Y3SbS2 [P-3m1, no. 164] | HSE06 | calculated band-gap energy (incl. SOC): 0.00 eV
Al0.631In0.369P [F-43m, no. 216], disordered solid solution | HSE06 | calculated band-gap energy (incl. SOC): 2.28 eV | smallest direct gap among the calculated k-points: 2.98 eV | calculated band-gap bowing: 0.09 eV
LaSbTe [I4/mmm] | HSE06 | calculated band-gap energy (incl. SOC): 0.00 eV
Cu4Au5Zn [P4/mmm, no. 123] | r²SCAN | calculated band-gap energy (incl. SOC): 0.00 eV
MgInSn2Se5 [Cmc21] | HSE06 | calculated band-gap energy (incl. SOC): 0.00 eV
SrLaPt2In4 [Amm2, no. 38] | r²SCAN | calculated band-gap energy (incl. SOC): 0.00 eV
AuInAs2 [P2/m] | HSE06 | calculated band-gap energy (incl. SOC): 0.00 eV
TaPd3Au2 [Cmmm, no. 65] | r²SCAN | calculated band-gap energy (incl. SOC): 0.00 eV
Pt2InTe3 [P-3m1, no. 164] | HSE06 | calculated band-gap energy (incl. SOC): 0.00 eV
Ba2AuBi5 [I4mm, no. 107] | r2SCAN+rVV10 | calculated band-gap energy (incl. SOC): 0.00 eV
SrIr2In2 [P2_1/m, no. 11] | r²SCAN | calculated band-gap energy (incl. SOC): 0.00 eV
Sr2Rh3CuSn4 [P-4m2, no. 115] | r²SCAN | calculated band-gap energy (incl. SOC): 0.00 eV
titanium disulfide [R-3m, no. 166] | HSE06 | calculated band-gap energy (incl. SOC): 0.54 eV; vs experiment: TiS2 (P-3m1): band gap = 0.2 eV (approximate, degenerate semiconductor)
Y5Ag2Sb [I4/mcm, no. 140] | r²SCAN | calculated band-gap energy (incl. SOC): 0.00 eV
Y2Ni4CuSb3 [P-4m2] | r²SCAN | calculated band-gap energy (incl. SOC): 0.00 eV
NaBa2OsO6 [Fm-3m, no. 225] | r²SCAN | calculated band-gap energy (incl. SOC): 0.00 eV
Ta8Sn [I4/mmm, no. 139] | r²SCAN | calculated band-gap energy (incl. SOC): 0.00 eV
CdTe0.75S0.25 [P6_3mc, no. 186], disordered solid solution | HSE06 | calculated band-gap energy (incl. SOC): 1.24 eV | calculated band-gap bowing: 1.57 eV | band gap bowing with SOC: 1.74 eV
AgAuTe [C2/m] | HSE06 | calculated band-gap energy (incl. SOC): 0.00 eV
Hg2Ge2As3P [C2] | HSE06 | calculated band-gap energy (incl. SOC): 0.00 eV
Ba1.9Sr1.1V2O8 [R-3m, no. 166], disordered solid solution | HSE06 | calculated band-gap energy (incl. SOC): 5.33 eV | calculated direct band gap: 5.57 eV | calculated band-gap bowing: 0.07 eV
Sr4BiP2 [I-42d, no. 122] | r2SCAN+rVV10 | calculated band-gap energy (incl. SOC): 0.00 eV
Hf3Zr2P2 [C2/m, no. 12] | r²SCAN | calculated band-gap energy (incl. SOC): 0.00 eV
Sc2SnO [Pnma, no. 62] | r²SCAN | calculated band-gap energy (incl. SOC): 0.00 eV